When rhombohedral Ni1 O3 Si1 (space group R-3) is calculated with r²SCAN+U, the volume of the conventional unit cell (hexagonal axes) is 262.2 Å³, the number of formula units Z is 6 and the volume per atom is 8.740 Å³.

We ran AM05 on Ag3Sb (space group Pmm2) and found that its volume of the conventional unit cell (Z = 1) is 75.20 Å³ and its volume per atom is 18.80 Å³.

When orthorhombic Al1 Ga3 N1 Sb3 (space group Pmm2) is calculated with PET-OMat-S (machine-learned potential), the volume of the conventional unit cell (Z = 1) is 190.2 Å³ and the volume per atom is 23.78 Å³.

When hexagonal C6 Nb5 (space group P63/mcm) is calculated with r²SCAN, the volume of the conventional unit cell is 264.4 Å³, the number of atoms in the cell is 22 and the volume per atom is 12.02 Å³.

We ran r²SCANh+SOC on chalcopyrite AgAlS2 (space group I-42d) and found that its volume of the conventional unit cell is 339.2 Å³ and its number of formula units Z is 4.

When monoclinic C2 Co1 Li2 O6 (space group P21/c) is calculated with r²SCAN+U, the volume of the conventional unit cell is 279.4 Å³ and the number of atoms in the cell is 22.

When tetragonal O1 Se1 Zn2 (space group P-4m2) is calculated with GGA-PBEsol, the volume of the conventional unit cell (4 atoms) is 65.82 Å³.

We ran MACE-MPA-0 (machine-learned potential) on AlGaPAs (space group Pmm2) and found that its volume of the conventional unit cell is 88.45 Å³ and its number of formula units Z is 1.

When NbTiSiGe (space group Pm) is calculated with LDA, the volume of the conventional unit cell (Z = 2) is 120.4 Å³.

When tetragonal Ca2 Cu1 N2 Ni1 (space group P42/mnm) is calculated with GGA-PBEsol, the volume of the conventional unit cell is 175.2 Å³ and the number of atoms in the cell is 12.

We ran PW91 on trigonal As5 Ga6 N1 (space group P31m) and found that its volume of the conventional unit cell (12 atoms) is 257.1 Å³.

We ran r²SCAN+rVV10 on SnS2 (space group P63/mmc) and found that its volume of the conventional unit cell is 136.3 Å³ and its number of formula units Z is 2.